DFT results

Task: estimate the r2SCAN+rVV10 result for C₃₂H₂₂As₂N₄O₂ in P1̄, No. 2.
Answer: conventional cell volume (Z = 1) 628.1 Å³

Task: estimate the PBEsol result for NbIr2 in Fd-3m.
Answer: cell volume (24 atoms) 377.4 Å³

Q: What does r2SCAN give for orthorhombic magnesium tin nitride?
A: The unit cell volume (16 atoms) is 222.7 Å³.

Q: What does HISS give for Ti4MoAl in P4/mmm?
A: The unit cell volume is 97.19 Å³, the number of atoms in the cell is 6 and the volume per atom is 16.20 Å³.

Q: What does r2SCAN give for KSmS₂ in R3̄m, No. 166?
A: The cell volume V (hexagonal axes, Z = 3) is 325.1 Å³.

Q: What does PBEsol give for CaBaHf₂O₆ in Amm2, No. 38?
A: The unit cell volume (20 atoms) is 274.7 Å³.

Q: What does PBEsol give for Sr₄CrMoO₈ in Cmmm, No. 65 (remark: doubtful)?
A: The unit cell volume is 370.8 Å³ and the number of formula units Z is 2.

Q: What does PBE give for Ga₆PAs₃Sb₂ in P3m1, No. 156?
A: The cell volume is 250.4 Å³, the number of formula units Z is 1 and the volume per atom is 20.86 Å³.

Q: What does PBEsol give for Mg₄ZnS₄Se in R3m, No. 160?
A: The volume of the conventional unit cell (hexagonal axes, 30 atoms) is 676.3 Å³.

Task: estimate the r2SCAN+U result for LiFe(AsO₄)F in P1̄, No. 2.
Answer: cell volume V (Z = 2) 184.8 Å³

Task: estimate the PBE result for TiV₂Mn in F4̄3m, No. 216.
Answer: cell volume (Z = 4) 213.6 Å³

Task: estimate the PBEsol result for Mn6SSe2Te3 in Pm (remark: not the ground state).
Answer: cell volume V 316.5 Å³, number of formula units Z 1 and volume per atom 26.37 Å³